Calculated properties

Compound  Space group  Case  Theory  Remark  Result
K3CrRh2Se6  C2/m  -  r2SCAN meta-GGA  -  maximum spin moment within an atomic sphere 2.93 Bohr magnetons
Co3GaAl3  R-3m  -  r2SCAN meta-GGA  -  slope of ln(magnetic moment) vs. ln(volume) 2.85; bulk modulus 157 GPa
La4YSc3Se8  R-3m  -  r2SCAN meta-GGA  -  B<sub>0</sub> 78 GPa
CaBeB<sub>2</sub>O<sub>5</sub>  P2<sub>1</sub>/c  -  r2SCAN meta-GGA  -  Bader partial charge averaged over Ca sites 1.65 e; Bader partial charge averaged over Be sites 1.75 e; Bader partial charge averaged over B sites 2.42 e; Bader partial charge averaged over O sites -1.65 e
Rb<sub>2</sub>TlPaTe<sub>4</sub>  P2/m  -  r²SCAN+rVV10  -  volume per atom 40 A^3/atom
YAg<sub>3</sub>S<sub>2</sub>Cl<sub>2</sub>  R-3m  -  r2SCAN meta-GGA  -  B<sub>0</sub> 59 GPa
Ni<sub>5</sub>Zn<sub>2</sub>As  I4/mmm  -  r2SCAN meta-GGA  -  distance between the nearest nickel and arsenic atoms 2.48 Å; shortest Ni–Ni distance 2.48 Å; distance between the nearest nickel and zinc atoms 2.50 Å
ZnO (10-10)/FeB<sub>4</sub> interface  -  -  r²SCAN with HSE06 band edges  this method failed its lab check  electron Schottky barrier -0.33 eV; hole Schottky barrier 2.83 eV
MgPd<sub>14</sub>Ag  Amm2  -  r2SCAN meta-GGA  -  net magnetic moment μ 0.2 μB/atom
Sc<sub>2</sub>Se<sub>3</sub>  -  2D slab, two layers, turned 180°, Se over a deeper Se  rev-vdW-DF2  -  CBM depth below vacuum 5.1 eV
A-type Nd<sub>2</sub>O<sub>3</sub>  -  -  GGA-PBEsol  -  net magnetic moment μ 1.2 μB/atom
Ti<sub>4</sub>VGa<sub>3</sub>  I4/mcm  -  r2SCAN meta-GGA  -  DOS at the Fermi level 0.44 per eV per atom
Rb<sub>3</sub>KCdCl<sub>6</sub>  R-3c  -  r²SCAN+rVV10  -  E<sub>hull</sub> 0.0 meV per atom; cohesive energy of the solid 3.25 eV/atom; density 3.11 g/cc
α-Sr<sub>2</sub>V<sub>2</sub>O<sub>7</sub>  -  -  r2SCAN meta-GGA  -  percentage change in lattice constant a for a volume change of 1% 0.36; relative change in lattice constant b (%) for a volume expansion of 1% 0.39; per cent change in c-axis length for a unit-cell volume change of 1 per cent 0.20
Ba<sub>6</sub>Rh<sub>2</sub>Se  Pnnm  -  r2SCAN meta-GGA  -  volume per atom 44 A^3/atom
Ruddlesden–Popper Ba<sub>3</sub>Sn<sub>2</sub>O<sub>7</sub>  -  O self-interstitial  r²SCAN with HSE06 band edges  further charges may be stable  ZPL energy for electron capture by the +1 charge state 2.55 eV; E<sub>rel</sub> (e⁻ capture at q = +1) 0.90 eV; avg. phonon energy (e⁻ capture at q = +1) 94 meV; lower bound on the Huang–Rhys factor S for electron capture in charge state +1 9.6; classical nonradiative multiphonon (NMP) barrier for electron capture in charge state +1 0.76 eV; luminescence peak if a centre of charge +1 captures an electron radiatively 1.65 eV
Ti<sub>3</sub>NiRh<sub>2</sub>  P4/mmm  -  PET-OMat-S (machine-learned potential)  without LO-TO splitting  highest phonon wavenumber at q = 0 (without LO–TO splitting) 258 cm-1
Sr<sub>2</sub>AgF<sub>7</sub>  C2  -  r2SCAN meta-GGA  -  E<sub>f</sub> -3.0 eV/atom
Zr<sub>9</sub>Pt<sub>11</sub>  I4/m  -  r2SCAN meta-GGA  -  imaginary part of the interband dielectric function at 0.5 eV 87; imaginary part of the interband dielectric function at 0.75 eV 60; imaginary part of the interband dielectric function at 1 eV 41; imaginary part of the interband dielectric function at 1.25 eV 31; imaginary part of the interband dielectric function at 1.5 eV 24; imaginary part of the interband dielectric function at 2 eV 17
BaSr<sub>2</sub>Pt<sub>7</sub>B<sub>2</sub>  R-3m  -  r2SCAN meta-GGA  metallic, and in good metals electrons carry most of the heat  ratio of bulk to shear moduli (K/G) 2.29; longitudinal wave speed c<sub>L</sub> 4.00 km/s; shear sound velocity 2.10 km/s; Debye-averaged speed of sound 2.35 km/s; Debye characteristic temperature 268 K; lower limit of lattice thermal conductivity 0.67 W m-1 K-1
LaCuO2  P63/mmc  temperature: 300, grain: 1000  r2SCAN meta-GGA  -  lattice thermal conductivity along the most conductive direction at 300 K (BTE, r2SCAN) 15.80 W m-1 K-1; mean κ<sub>lat</sub> at 300 K with no phonon–isotope scattering (r2SCAN phonon BTE) 13.52 W m-1 K-1; relative weight of four-phonon processes in the scattering of heat-conducting phonons at 300 K (r2SCAN Boltzmann transport) 15.2 %; phonon MFP at 50% of cumulative κ<sub>L</sub> at 300 K from the Boltzmann transport equation with r2SCAN 116.3 nm; r2SCAN phonon thermal conductivity in the a direction at 300 K from Boltzmann transport theory 12.30 W m-1 K-1; BTE-calculated b-direction phonon thermal conductivity κ<sub>ph</sub> at 300 K in r2SCAN 12.30 W m-1 K-1
Sn<sub>2</sub>Ge<sub>3</sub>STe<sub>4</sub>  C2/m  -  r2SCAN meta-GGA  -  volume per atom 27 A^3/atom
K<sub>2</sub>MnGeTe<sub>4</sub>  I-42m  -  r²SCAN+rVV10 shifted to the HSE06 gap  -  static refractive index n(0) 2.65; high-frequency relative permittivity 7.03; index of refraction at 589 nm 3.27; Δn (long-wavelength limit) 0.330; birefringence value (Δn) at λ = 589 nm 0.633; direct absorption onset at α = 1 μm⁻¹ 1.70 eV
BaTiAs<sub>2</sub>  Cmcm  -  r²SCAN+rVV10  -  volume per atom 26 A^3/atom
Li2HgSiSe3Te  Cm  -  PET-OMat-S (machine-learned potential)  -  B<sub>0</sub> 31 GPa
PtGaTaO<sub>6</sub>  P4<sub>2</sub>nm  -  r2SCAN meta-GGA  -  splitting of the top two valence bands 0.00 eV
BeZn<sub>5</sub>SSe<sub>5</sub>  Pm  at 1.5 GPa  GGA-PBEsol  -  softest optical mode frequency at q = 0 (negative if unstable) 47.93 cm-1; average high-frequency dielectric constant 6.939; n<sub>∞</sub> (orientational average) 2.634
MgCu9Sb2  R-3m  -  r2SCAN meta-GGA  -  Cu 3d electron count per atom (filled states) 9.8; centre of gravity of the occupied Cu 3d states with respect to the Fermi energy -3.08 eV; Sb 5s electron count per atom (filled states) 1.8; centre of gravity of the occupied Sb 5s states with respect to the Fermi energy -9.33 eV; Sb 5p electron count per atom (filled states) 3.7; centre of gravity of the occupied Sb 5p states with respect to the Fermi energy -3.91 eV
K4(O2)F6  P-1  -  HSE06 hybrid DFT  -  computed E<sub>g</sub> (direct) 1.47 eV; computed E<sub>g</sub> (with SOC) 1.42 eV
RbMg(CO3)F  P-62m  -  r2SCAN meta-GGA  -  Bader partial charge averaged over Rb sites 0.89 e; Bader partial charge averaged over Mg sites 1.79 e; Bader partial charge averaged over C sites 2.38 e; Bader partial charge averaged over O sites -1.39 e; Bader partial charge averaged over F sites -0.90 e
C4H8Cl3MoO2  P-1  -  r²SCAN+rVV10  -  average Bader volume per Mo atom 11.3 Å³; average Bader volume per H atom 6.3 Å³; average Bader volume per C atom 8.2 Å³; average Bader volume per O atom 13.0 Å³; average Bader volume per Cl atom 29.8 Å³
Sc<sub>3</sub>Pt<sub>2</sub>In<sub>3</sub>  P-62m  -  r2SCAN meta-GGA  -  density of states at the Fermi level with spin-orbit coupling 0.53 per eV per atom